DFT results

MnPt2Co3 [C2/m] was studied in DFT-HSE06 (remark: doubtful: the cell isn't fully relaxed), where its volume of the conventional unit cell equals 167.9 Å³ and its number of atoms in the cell equals 12.
CdCoTe2 [R3m] was studied in DFT-PBEsol (remark: not the ground state), where its volume of the conventional unit cell (hexagonal axes, Z = 3) equals 335.9 Å³.
Within PBEsol+U, the zinc tin oxide Zn6SnO8 [Fm-3m, cubic] is found to have a volume of the conventional unit cell (Z = 4) of 639.1 Å³ and a volume per atom of 10.65 Å³.
the magnesium mercury selenide MgHgSe2 [Cm, monoclinic] was studied in DFT-PBEsol, where its volume of the conventional unit cell equals 220.3 Å³ and its number of formula units Z equals 2.
the molybdenum tungsten sulfide MoW3S12 [P4, tetragonal] was studied in r2SCAN+D3(BJ), where its volume of the conventional unit cell (16 atoms) equals 382.0 Å³.
the manganese iron silicide MnFeSi8 [Cmmm, orthorhombic] was studied in DFT-HSE06 (remark: doubtful), where its volume of the conventional unit cell equals 284.0 Å³, its number of formula units Z equals 2 and its volume per atom equals 14.20 Å³.
the tantalum molybdenum nitride Ta2MoN3 [P-6, hexagonal] was studied in DFT-PBEsol, where its volume of the conventional unit cell equals 66.10 Å³ and its number of atoms in the cell equals 6.
Within DFT-PBEsol, Br4Cs4HfI8Zr [C2/m, monoclinic] is found to have a volume of the conventional unit cell of 1453 Å³, a number of formula units Z of 2 and a volume per atom of 40.37 Å³.
the rubidium silver tantalum selenide Rb2AgTaSe4 [Fddd, orthorhombic] was studied in DFT-PBE, where its volume of the conventional unit cell equals 3062 Å³ and its number of formula units Z equals 8.
Within DFT-r2SCAN, MoZrTa2Si2 [Fmm2] is found to have a volume of the conventional unit cell of 392.4 Å³ and a number of formula units Z of 4.
Within PET-MAD-S 1.6 (machine-learned potential), Y6AuSe5 [C2/m] is found to have a volume of the conventional unit cell (24 atoms) of 597.3 Å³.
LaCoSn2 intermetallic [Cmcm, orthorhombic] was studied in DFT-PBEsol, where its volume of the conventional unit cell (16 atoms) equals 363.8 Å³.
Within DFT-HSE06, GeSi3Sn2 [P3m1, trigonal] is found to have a volume of the conventional unit cell of 150.7 Å³ and a number of formula units Z of 1.
6H-BaO3Os [P6_3/mmc, hexagonal] was studied in DFT-r2SCAN, where its volume of the conventional unit cell equals 403.2 Å³, its number of formula units Z equals 6 and its volume per atom equals 13.44 Å³.
LuPdAl2 [Cmcm] was studied in DFT-r2SCAN, where its volume of the conventional unit cell (16 atoms) equals 290.2 Å³.
Within DFT-PBEsol, CoRu3Pd4Si4 [I-42m] is found to have a volume of the conventional unit cell of 330.4 Å³ and a number of atoms in the cell of 24.